Simulation summary

Q: What does r2SCAN give for LaYCu₂ [Amm2] (on the lattice of LaYPd2)?
A: The mean NN distance is 2.834 Å and the average nearest-neighbor distance at the 9-coordinate Cu site is 2.990 Å.

Task: estimate the r2SCAN result for Mg₈AgAu₂ [Immm].
Answer: atomic volume 19.6 Å^3/atom

Task: estimate the r2SCAN+U shifted to the HSE06 gap result for BaCr₂Nb₂O₁₁ [C2].
Answer: refractive index extrapolated to infinite wavelength 2.16, high-frequency dielectric constant 4.66, optical constant n at 589 nm 2.46, long-wavelength Δn 0.025, optical anisotropy Δn (589 nm) 0.046 and absorption threshold for vertical transitions at α = 1 μm⁻¹ 2.24 eV

Q: What does PBEsol give for Cd2SeS [Pmc21]?
A: The calculated VBM–CBM gap is 0.76 eV.

Task: estimate the HSE06 + spin-orbit coupling result for conduction electrons in KAsO₂ (potassium arsenite) [Pbcm].
Answer: maximum power factor per unit relaxation time (PF/τ) at 300 K 22 ×10¹⁰ W/(m K² s), maximum power factor per unit relaxation time (PF/τ) at 600 K 40 ×10¹⁰ W/(m K² s) and maximum power factor per unit relaxation time (PF/τ) at 900 K 48 ×10¹⁰ W/(m K² s)

Q: What does r2SCAN give for Rb₂Si₂O₅ (rubidium disilicate) [R3̄]?
A: The calculated density is 3.17 g/cm³, the ΔE vs. competing phases is 13 meV/atom and the cohesive energy (E_coh) is 5.50 eV per atom.
Measurements on Rb2Si2O5 (amorphous) find a density of 3.275 g/cm³.

Task: estimate the RPBE result for a (101̄0)-oriented surface of NiAs-type titanium monoantimonide [P6₃/mmc] (slab: large).
Answer: H adsorption energy (RPBE) -0.57 eV

Q: What does r2SCAN+rVV10 give for BNH₂F₂ [Cmc2₁]?
A: The heat of formation is -1.81 eV per atom.

Q: What does r2SCAN give for FeIr8 [I4/mmm]?
A: The Fe 3d partial density of states at the Fermi level per eV per Fe atom is 0.50 and the Ir 5d partial density of states at the Fermi level per eV per Ir atom is 0.86.

Q: What does r2SCAN give for SrRhIrGe2 [P4/nmm]?
A: The dNN(Rh–Ge) is 2.49 Å, the dNN(Ir–Ge) is 2.51 Å and the dNN(Sr–Ir) is 3.30 Å.

Task: estimate the r2SCAN+rVV10 result for PbS (lead(II) sulfide) [P6₃mc] (at 300 K).
Answer: frequency at which the normalised accumulated lattice thermal conductivity reaches 50% 44 cm⁻¹ and frequency at which the normalised accumulated lattice thermal conductivity reaches 90% 147 cm⁻¹

Q: What does r2SCAN+U give for Li₂NiTiO₄ [P2/m]?
A: The electron effective mass m* is 1.90 m₀.

Task: estimate the r2SCAN result for the (0001) surface of Mg4Nb2O9 [P-3c1] (ending in Mg over 3 O).
Answer: tensile surface stress τ averaged over in-plane directions -3.1 N/m

Task: estimate the r2SCAN result for GaCrV₃Se₈ [R3m] (at 600 K).
Answer: cubic anharmonic force as a percentage of the harmonic force at classical thermal displacements 25, percentage contribution of four-phonon processes to the scattering of heat-carrying phonons 5 and percentage of κ_lat carried by phonon coherences 5

Task: estimate the r2SCAN+rVV10 result for AgSeS₂O₈ [C2/m].
Answer: abs(CQ) for S 9.26 MHz and S NQR frequency ν_NQR (highest line) 4.81 MHz

Task: estimate the HSE06 result for GaCrMoO6 [P42nm].
Answer: largest absolute integrated magnetization in any Cr atomic sphere 2.42 Bohr magnetons

Task: estimate the r2SCAN result for TcBe₃ [P4/mmm] (remark: the magnetic order is undecided).
Answer: largest atom-resolved magnetic moment 0.28 Bohr magnetons, saturation magnetization 0.00 T, abs(P(EF)) 0.00 % and energetic preference for ferromagnetism over the lowest-lying alternative ordering -3 meV per magnetic atom

Q: What does RPBE give for gamma-indium monoselenide [R3m] (remark: it relaxed far from the starting structure)?
A: The atomic volume is 39.0 Å^3/atom.

Task: estimate the r2SCAN result for Rb₂NaHfOF₅ [I4mm].
Answer: energy separation between the two highest valence bands 0.00 eV

Task: estimate the PBEsol result for Mg₂Sc₆NO [Fm3̄m].
Answer: atomic volume 17.7 Å^3/atom

Task: estimate the r2SCAN+rVV10 result for the cubic ZnSe(110)/cubic YNiBi(110) interface.
Answer: ideal work of separation 0.94 J/m^2, shortest distance across the interface 2.31 Å and interface dipole (ID) 1.17 eV

Q: What does r2SCAN give for SrRh₂Ge₄ [Pm]?
A: The net spin moment is 0.00 μ_B/atom.

Task: estimate the r2SCAN+rVV10 result for C₁₄H₂₀N₂O [P1̄].
Answer: stiffness coefficient c24 2.8 GPa, stiffness coefficient c25 -0.7 GPa, stiffness coefficient c26 -4.6 GPa, stiffness coefficient c34 -0.6 GPa, stiffness coefficient c35 1.4 GPa and stiffness coefficient c36 1.6 GPa

Task: estimate the r2SCAN+rVV10 with HSE06 band edges result for Zr on Bi's site in BiO(IO3) [Pca21].
Answer: transition level ε(1+/1-) measured from the VBM 2.32 eV and transition level ε(1+/1-) measured down from the CBM 1.22 eV